{"formula": "CsGaS3", "sg": "#14", "case": "at a temperature of 300 K", "xc": "r2SCAN+rVV10", "phonon frequency below which 50% of the heat is carried [cm-1]": 29, "phonon frequency below which 90% of the heat is carried [cm-1]": 125}
{"formula": "Y2Si4CN6", "sg": "#14", "case": "at a temperature of 600 K", "xc": "r2SCAN", "phonon frequency below which 50% of the heat is carried [cm-1]": 144, "phonon frequency below which 90% of the heat is carried [cm-1]": 608}
{"formula": "chopinite magnesium orthophosphate", "sg": "#14", "case": "at a temperature of 300 K", "xc": "r2SCAN", "phonon frequency below which 50% of the heat is carried [cm-1]": 84, "phonon frequency below which 90% of the heat is carried [cm-1]": 195}
{"formula": "1T-platinum disulphide", "sg": "#164", "case": "at a temperature of 300 K", "xc": "r2SCAN+rVV10", "phonon frequency below which 50% of the heat is carried [cm-1]": 90, "phonon frequency below which 90% of the heat is carried [cm-1]": 143}
{"formula": "BeZnSn2As4", "sg": "I-4", "case": "at 600 K", "xc": "r2SCAN", "phonon frequency below which 50% of the heat is carried [cm-1]": 46, "phonon frequency below which 90% of the heat is carried [cm-1]": 91}
{"formula": "PrP5 (praseodymium pentaphosphide)", "sg": "#11", "case": "at a temperature of 600 K", "xc": "r2SCAN", "phonon frequency below which 50% of the heat is carried [cm-1]": 53, "phonon frequency below which 90% of the heat is carried [cm-1]": 140}
{"formula": "CrPSeS3", "sg": "C2/m", "case": "at 600 K", "xc": "r2SCAN+rVV10", "phonon frequency below which 50% of the heat is carried [cm-1]": 48, "phonon frequency below which 90% of the heat is carried [cm-1]": 115}
{"formula": "AcPaS4", "sg": "#123", "case": "at a temperature of 600 K", "xc": "r2SCAN+rVV10", "phonon frequency below which 50% of the heat is carried [cm-1]": 48, "phonon frequency below which 90% of the heat is carried [cm-1]": 200}